Simulation summary

Task: estimate the r2SCAN result for YPdF5 (space group P-1).
Answer: average Bader volume of Y 12.5 Å^3, average Bader volume of Pd 20.0 Å^3 and average Bader volume of F 16.0 Å^3

Task: estimate the r2SCAN+rVV10 result for a CoGa3(111) (P4_2/mnm)/boron nitride (0001) (P6_3/mmc) stack.
Answer: shortest interatomic distance across the interface 3.29 Å and interfacial dipole 0.581 eV

Task: estimate the r2SCAN+rVV10 result for CsGeTaSe5 (space group P-1).
Answer: average Bader volume of Cs 37.2 Å^3, average Bader volume of Ge 15.1 Å^3, average Bader volume of Ta 13.6 Å^3 and average Bader volume of Se 33.1 Å^3

Task: estimate the HSEsol+SOC result for a MgRuGa(110) slab (space group I4mm) (11.2 Å film).
Answer: average DOS within approximately ±0.2 eV of the Fermi level 0.391 states/eV per atom

Task: estimate the r2SCAN result for V2Pd9Sb (space group P4/mmm).
Answer: stiffness matrix element C11 243 GPa, stiffness matrix element C12 138 GPa, stiffness matrix element C13 138 GPa, stiffness matrix element C33 236 GPa, stiffness matrix element C44 84.2 GPa and stiffness matrix element C66 92.0 GPa

Task: estimate the r2SCAN+rVV10 result for ordered GaTeI0.5Cl0.5 (space group Cm).
Answer: NN Ga–Cl separation 2.16 Å, NN Ga–I separation 2.50 Å and NN Ga–Te separation 2.65 Å

Task: estimate the r2SCAN result for manganese(III) sulfide (Mn2S3) (space group C2/m).
Answer: saturation magnetic polarisation Js 1.00 T and P(EF) 100 %

Q: What does r2SCAN give for the (110) surface of Sc5Te2 (space group Cmcm) (ending in Sc over Sc, Sc and Sc and, on the other side, ending in Te over Sc, Sc and Te)?
A: The average surface formation energy is 0.91 J m-2 and the mean tensile surface stress averaged over in-plane directions is 1.9 N/m.

Task: estimate the r2SCAN result for SrCoN (space group P4_2/mmc).
Answer: ρ_calc 5.26 g/cm³

Q: What does r2SCAN+rVV10 give for La8Ge3Sb3 (space group C2)?
A: The average Bader volume of La is 25.2 Å^3, the average Bader volume of Ge is 35.8 Å^3 and the average Bader volume of Sb is 40.8 Å^3.

Task: estimate the HSE06+D3 result for C6N12O16 (space group P2_1/c) (at 1 GPa).
Answer: largest N–ligand distance in the first coordination shell 1.402 Å and relative change in volume ΔV/V0 -6.225 %

Q: What does HSE06 give for a Be dopant on a Zn site (Be_Zn) in indium gallium zinc oxide (ZnInGaO4) (space group R3m) (remark: further charges may be stable)?
A: The (3+/2+) triple donor level above the valence band is 0.35 eV, the (3+/2+) triple donor level below the conduction band is 2.68 eV, the (2+/0) transition level above the valence band is 0.48 eV and the (2+/0) transition level below the conduction band is 2.55 eV.